- Cs2Re2S5 [R-3c]: r²SCAN+rVV10 S–S nearest-neighbor distance 2.09 Å, shortest Re–S bond length 2.40 Å, shortest Cs–S bond length 3.38 Å